Computed values

## zinc-blende ZnSe (space group F-43m), neutral Zn vacancy, Zn-rich
r²SCAN results
ΔE_f without atomic relaxation: 3.95 eV
total moment difference (final − initial): 0.0 μ_B

## Sr4GaTaO8 (space group Cmmm)
r²SCAN results
number of 4s electrons per gallium atom in filled states: 0.5
occupied Ga 4s band center relative to the valence band maximum: -6.02 eV
number of 4p electrons per gallium atom in filled states: 0.7
occupied Ga 4p band center relative to the valence band maximum: -3.68 eV
number of 5d electrons per tantalum atom in filled states: 2.4
occupied Ta 5d band center relative to the valence band maximum: -3.90 eV

## Li2Sn2S3 (space group C2/m)
HSE results
theoretical bandgap: 0.71 eV

## α-La2WO6(100), top layer 2 O, then O, La and W and, on the other side, top layer 2 O, then La2WO2
r²SCAN results
average surface energy: 1.01 J m⁻²
position of filled surface states above the valence band edge: 0.34 eV
average isotropic surface stress (positive = tensile): 0.2 N/m

## ScCo3Ge2 (space group P6/mmm)
r²SCAN results
Sc 3d partial density of states at the Fermi level per eV per Sc atom: 0.34
Co 3d partial density of states at the Fermi level per eV per Co atom: 0.58
Ge 4s partial density of states at the Fermi level per eV per Ge atom: 0.019
Ge 4p partial density of states at the Fermi level per eV per Ge atom: 0.19

## Rb2Be2BrCl5 (space group Cm)
evGW@r2SCAN results
theoretical bandgap: 8.47 eV

## CdSe(0001)/PtSi interface
r²SCAN results
interface energy: 0.69 J m⁻²

## Sr6In5 (space group Immm)
r²SCAN results
average QTAIM atomic volume of Sr: 24.0 Å3
average QTAIM atomic volume of In: 51.2 Å3

## rocksalt sodium iodide
vdW-DF-cx results
theoretical E_g (direct): 3.73 eV
lab value: band gap 5.8 eV

## CaP7 (space group P21/c)
r2SCAN + SOC results
remark: The undoped crystal's own electrons and holes change the coefficient by 10 μV/K or more up to 10¹⁸ per cm³ at 900 K, and the second set's often at heavier doping and lower temperature too. Those values hang on the gap, and on giving electrons and holes the same relaxation time. r2SCAN usually makes a gap too narrow. HSE06 gives these bands a gap of 1.62 eV
n_i(600 K): 1.5e+15 per cm³
n_i(900 K): 1.5e+17 per cm³

## Sr2Rh4CuSn3 (space group P-4m2)
r²SCAN results
K_0: 102 GPa

## Pd6CuAu2Zn3 (space group Cmmm), at 10 GPa
PET-OMat-S (machine-learned potential) results
lowest zone-centre optic mode frequency (negative when imaginary): 74.26 cm^-1

## LiTiI4 (space group P2/m)
r2SCAN+U+rVV10 results
Ti-site μ_spin magnitude (incl. SOC): 0.97 μ_B
net spin magnetisation including spin-orbit coupling: 1.00 μB per formula unit

## Ca2Pb3O8 (space group C2/m)
r²SCAN results
mass density: 6.95 g/cm³
energy above the convex hull of competing phases: 19 meV atom⁻¹
cohesive energy E_c: 4.43 eV atom⁻¹

## ordered Mg0.8Cd0.2S (space group I-4m2), cadmium-on-sulfur antisite defect, site 4f at 0 0.5 0.05
r2SCAN with HSE06 band edges results
charge-state transition level (3+/2+) referenced to the VBM: 0.17 eV
charge-state transition level (3+/2+) under the CBM: 3.57 eV
charge-state transition level (2+/+) referenced to the VBM: 2.20 eV
charge-state transition level (2+/+) under the CBM: 1.54 eV
charge-state transition level (+/0) referenced to the VBM: 2.46 eV
charge-state transition level (+/0) under the CBM: 1.28 eV

## GaAl2P2As (space group I-4m2), +3% uniaxial strain along [110]
GGA-PBEsol results
lowest zone-centre optic mode frequency (negative when imaginary): 91.61 cm^-1
directionally averaged lattice thermal conductivity κ_L at room temperature: 36.37 W/m-K
300 K lattice thermal conductivity (LTC) transverse to the c axis: 41.37 W/m-K
average κ_L at room temperature (isotopically pure): 37.10 W/m-K

## TaWN (space group P4/nmm)
PET-OMAD-S (machine-learned potential) results
second-order elastic constant C44: 151.9 GPa
Poisson's ratio (Hill): 0.283
longitudinal wave velocity of the polycrystalline aggregate: 5.608 km s⁻¹
transverse elastic wave velocity in the polycrystal: 3.084 km s⁻¹
Θ_D (elastic): 443.7 K

## CaLaFeCrO6 (space group Pc)
r2SCAN+U and HSE06 results
remark: signs depend on the cell's orientation
piezoelectric constant d11: 1.7 pC/N
piezoelectric constant d12: -3.3 pC/N
piezoelectric constant d13: 1.0 pC/N
piezoelectric constant d15: -0.7 pC/N
piezoelectric constant d24: -1.8 pC/N
piezoelectric constant d26: -2.9 pC/N

## NiPSe3 (space group C2/m), (001) surface, ending in 3 Se over P
r2SCAN+rVV10 results
local moment on the nickel atoms nearest the surface: 1.32 μ_B

## Nb2CrIr9 (space group P4/mmm)
r²SCAN results
theoretical bandgap: 0.00 eV

## PbSb2O6-type manganese antimonate, at 300 K
r2SCAN+U results
median group velocity of heat-carrying phonons along the direction of highest thermal conductivity: 2.7 km s⁻¹
median τ of heat-carrying phonons along the κ_max direction: 12 ps

## a-Co75Ti5B20
r²SCAN results
remark: a learned potential made the glass
harmonic c_V at 500 K: 0.483 J g⁻¹ K⁻¹
harmonic c_V at 600 K: 0.492 J g⁻¹ K⁻¹

## Fm-3m HfC(100) on Pmc21 AlGaN2(100) [wurtzite (11-20)], fit 2
r2SCAN+rVV10 results
shortest distance across the interface: 2.15 Å
dipole potential step across the interface: -0.300 eV

## pseudocubic Si3P4 (space group P-43m), O on P's site
r2SCAN with HSE06 band edges results
charge-state transition level (+/0) referenced to the VBM: 0.64 eV
charge-state transition level (+/0) under the CBM: 0.38 eV
charge-state transition level (0/−) referenced to the VBM: 0.95 eV
charge-state transition level (0/−) under the CBM: 0.07 eV